[r2SCAN meta-GGA] Ti11Co4Pt9 in P2/m: volume of the unit cell = 348.7 Å³, number of formula units Z = 1
[r2SCAN meta-GGA] rhombohedral CsGeCl3 in No. 160: volume of the unit cell (hexagonal axes, 15 atoms) = 486.0 Å³, volume per atom = 32.40 Å³
[DFT (PBEsol)] Pb3WO6 in No. 225: volume of the unit cell (40 atoms) = 626.5 Å³, volume per atom = 15.66 Å³
[r²SCAN+SOC] Pt4Pd6LiCu in No. 139: volume of the unit cell = 346.3 Å³, number of formula units Z = 2, volume per atom = 14.43 Å³
[DFT (PBE)] K3Cr2P3S12 in No. 14 (remark: it relaxed far from the starting structure): volume of the unit cell = 2320 Å³, number of formula units Z = 4
[DFT (PBE)] Pd3Ga2 in No. 62: volume of the unit cell (20 atoms) = 303.6 Å³, volume per atom = 15.18 Å³
[DFT-LDA] CoNi2Si6 in No. 71: volume of the unit cell (Z = 2) = 222.8 Å³
[OFR2] Ge9C in No. 82: volume of the unit cell (20 atoms) = 399.2 Å³
[r2SCAN meta-GGA] CrNi15Al4 in No. 123: volume of the unit cell (Z = 1) = 218.8 Å³
[r2SCAN meta-GGA] Pd8P in No. 62: volume of the unit cell (36 atoms) = 542.9 Å³
[r²SCAN+SOC] Mg3Cu3In in No. 166: volume of the unit cell (hexagonal axes, 21 atoms) = 366.6 Å³, volume per atom = 17.46 Å³
[PET-OMAD-S+D3(BJ) (machine-learned potential)] YSc4AlN6 in No. 47: volume of the unit cell (12 atoms) = 132.0 Å³